DFT results

At the HLE17 level, Ag$_2$O$_6$PV (C2/m) (+2% (100) biaxial strain) shows a hole effective mass (harmonic mean over directions) of 3.885 m_e.
According to DFT-r2SCAN, Ag$_2$CdS$_4$Si (Pmn2$_1$) has a hole Fröhlich polaron binding energy of 41 meV and an electron Fröhlich polaron binding energy of 19 meV.